Formula; Symmetry; Case; Method; Remark; Result
aluminium arsenate (AlAsO4); R32; (01-12)-oriented surface; HSE06, with the vacuum from r²SCAN+rVV10; -; "surface ionisation energy by HSE06 10.45 eV; surface electron affinity by HSE06 5.21 eV"
Rb2Sn2O3; R-3m; -; r²SCAN+rVV10; -; mean electron effective mass 0.45 electron masses
Sc2AlSi2; Immm; wavelength: 633, thickness: 10; DFT (PBEsol); -; "least plasma energy over polarisations 3.01 eV; reflectance at 633 nm 54 %; plasmonic quality −ε1/ε2 at 633 nm 0.00; lightness L* 77; redness a* 2; yellowness b* 2"
ordered TiTa0.5Nb0.5C2; P4/mmm; -; MACE-MPA-0 (machine-learned potential); without LO-TO splitting; highest zone-center phonon frequency 667 cm⁻¹